Simulation summary

Task: estimate the r2SCAN+U result for monoclinic CoO$_{4}$V (C2/m, monoclinic).
Answer: conventional cell volume (Z = 4) 254.6 Å³

Q: What does PET-OMAD-S (machine-learned potential) give for AgCuIn (I4mm)?
A: The conventional cell volume (6 atoms) is 98.73 Å³ and the volume per atom is 16.46 Å³.

Q: What does MACE-MPA-0 (machine-learned potential) give for triclinic Co$_{2}$Ge$_{2}$Ni$_{3}$Ru$_{3}$Si$_{6}$ (P1, triclinic)?
A: The volume of the unit cell is 196.4 Å³ and the number of atoms in the cell is 16.

Q: What does HSE06 give for orthorhombic CoNiPdPt (Imma, orthorhombic)?
A: The volume of the unit cell (16 atoms) is 222.1 Å³.

Q: What does r2SCAN+rVV10 give for tetragonal In$_{2}$P$_{4}$SnZn (P-42m, tetragonal)?
A: The unit cell volume (8 atoms) is 191.1 Å³.

Q: What does MS2 give for zinc-blende cuprous chloride (F-43m, cubic)?
A: The conventional cell volume (Z = 4) is 154.6 Å³.

Task: estimate the r2SCAN+rVV10 result for monoclinic Ba$_{6}$Br$_{4}$O$_{12}$Te$_{4}$ (C2/m, monoclinic).
Answer: unit cell volume (Z = 2) 1138 Å³ and volume per atom 21.88 Å³

Task: estimate the SevenNet-0 (machine-learned potential) result for rhombohedral CaS$_{3}$Sn (R-3c, rhombohedral).
Answer: volume of the conventional unit cell (hexagonal axes) 709.8 Å³ and number of formula units Z 6

Q: What does r2SCAN+D3(BJ) give for rhombohedral C$_{4}$OTi$_{5}$ (R-3m, rhombohedral)?
A: The unit cell volume (hexagonal axes) is 299.1 Å³ and the number of formula units Z is 3.

Task: estimate the PBEsol result for tetragonal Cs$_{2}$O$_{4}$Os (I-42m, tetragonal).
Answer: conventional cell volume (Z = 2) 390.2 Å³

Q: What does PBEsol give for monoclinic I$_{3}$PZn$_{3}$ (Pm, monoclinic)?
A: The cell volume V is 202.5 Å³ and the number of formula units Z is 1.

Task: estimate the LDA result for orthorhombic ReTa (Cmmm, orthorhombic).
Answer: conventional cell volume 62.40 Å³ and number of formula units Z 2

Q: What does MS1 give for PdAgN2 (P63/mmc)?
A: The unit cell volume (8 atoms) is 100.3 Å³.

Task: estimate the PET-OMat-S (machine-learned potential) result for GeSi2 (P3m1).
Answer: unit-cell volume (Z = 2) 128.4 Å³ and volume per atom 21.40 Å³

Task: estimate the PET-OMat-S (machine-learned potential) result for trigonal MoP$_{4}$ReTa$_{2}$ (P3m1, trigonal).
Answer: cell volume V (Z = 1) 120.8 Å³

Task: estimate the rVV10 result for GdPd3 (Pm-3m).
Answer: unit-cell volume (4 atoms) 72.92 Å³